Calculated properties

With the Bethe-Salpeter equation (on r²SCAN's bands), we obtain for cubic cesium hexachloroplumbate(IV) (Fm3̄m) a total oscillator strength density of the lowest-lying bright exciton of 0.62 per nm³, a ΔE_ST of 203.1 meV, a BSE binding energy of the lowest singlet exciton of 1.014 eV and a splitting between the lowest singlet and the lowest bright exciton of 416 meV. Calculations on orthorhombic Ca(OH)F (Pmn2₁) with the Bethe-Salpeter equation (on r²SCAN's bands) yield a total oscillator strength density of the lowest-lying bright exciton of 2.19 per nm³, a lowest bright exciton oscillator strength for optimally polarised light of 6.6 per nm³, a BSE binding energy of the lowest singlet exciton of 1.290 eV and a splitting between the lowest singlet and the lowest bright exciton of 0.000 meV.